Ir4CuSr5O18 (space group P1, #1); r2SCAN meta-GGA; unit cell volume (28 atoms): 398.2 Å³
PtYP (space group P6_3/mmc, #194); DFT (PBE); unit cell volume (6 atoms): 115.3 Å³
FeB-type zirconium monogermanide; DFT (PBEsol); unit cell volume (8 atoms): 146.5 Å³
CdSn2O2Cl2 (space group C2/m); rev-vdW-DF2; unit cell volume: 298.4 Å³; number of formula units Z: 2
lithium lanthanum orthosilicate (space group P2_1/c, #14); r2SCAN meta-GGA; unit cell volume: 375.2 Å³; number of atoms in the cell: 28
CuPd (space group P-6m2, #187); r2SCAN meta-GGA; unit cell volume (2 atoms): 26.80 Å³; volume per atom: 13.40 Å³
LuAlO3 (space group R32); DFT (PBE); unit cell volume (hexagonal axes): 333.9 Å³; number of atoms in the cell: 30
SnGe3S2Se2 (space group R3m, #160); SG4; unit cell volume (hexagonal axes): 508.3 Å³; number of formula units Z: 3
Li4Cs2Br5Cl (space group I-42m, #121); HSE06 hybrid DFT; unit cell volume: 707.5 Å³; number of formula units Z: 2; volume per atom: 29.48 Å³
copper(I) tetrafluoroborate (space group I-4, #82); HSE06 hybrid DFT; unit cell volume: 196.0 Å³; number of formula units Z: 2
AlIn3As2Sb2 (space group P-4m2, #115); BEEF-vdW; unit cell volume (8 atoms): 253.9 Å³
IrRuZr2B4 (space group Pmn2_1, #31); r2SCAN meta-GGA; unit cell volume (16 atoms): 184.5 Å³; volume per atom: 11.53 Å³
AuIr4Lu (space group F-43m, #216); r2SCAN+rVV10; unit cell volume (Z = 4): 399.1 Å³
Ta2PtSe2S4 (space group C2/m); r2SCAN+rVV10; unit cell volume (18 atoms): 372.6 Å³
Ga4ScZr (space group P6/mmm, #191); BEEF-vdW; unit cell volume (6 atoms): 107.2 Å³
C14H18Co2N2O14 (space group P-1, #2); r2SCAN+U+rVV10; unit cell volume: 454.0 Å³; number of formula units Z: 1